Computed values

## Cu2VS4 (space group P-42m), biaxial ε∥ = +1.6%, (001) plane
HSE06+D3(BJ) results
density of states within about 0.2 eV of the Fermi level: 0.576 states/eV per atom
energy relative to the unstrained cell: 3.267 meV/atom
mean in-plane stress, positive in tension: 1.753 GPa

## Co3PtNi4 (space group P4/mmm)
OFR2 results
density of states within about 0.2 eV of the Fermi level: 1.062 states/eV per atom
spin polarisation near the Fermi level: -64.89 %
largest spin moment on one atom: 1.807 μB

## Sc3IrGa5 (space group P-62m)
r²SCAN+SOC results
density of states within about 0.2 eV of the Fermi level: 0.310 states/eV per atom

## Pd2Co3Ni2 (space group R3m), -3% biaxial strain in the (11-20) plane, other dimensions held
GGA-PBEsol results
density of states within about 0.2 eV of the Fermi level: 1.118 states/eV per atom
spin polarisation near the Fermi level: -70.75 %
largest spin moment on one atom: 1.786 μB
energy relative to the unstrained cell: 37.50 meV/atom
mean in-plane stress, positive in tension: -18.41 GPa